Computed values

As1 Fe1 Sb1 (space group P2_1/c) by DFT-r2SCAN → N(E_F) 0.16 per eV per atom
Ca3Cu8Ga (space group R3m) by DFT-r2SCAN → real relative permittivity (n² − k²) at 633 nm -9.5, Im(ε) at 633 nm 15
O4 W2 Zn1 (space group Fd-3m), biaxially strained by -0.75% in the (111) plane by DFT-r2SCAN → calculated band-gap energy 0.00 eV
Ni2 Ta3 Zr1 (space group Fmm2) by DFT-r2SCAN → elastic stiffness C11 325 GPa, elastic stiffness C12 134 GPa, elastic stiffness C13 133 GPa, elastic stiffness C22 274 GPa, elastic stiffness C23 210 GPa, elastic stiffness C33 255 GPa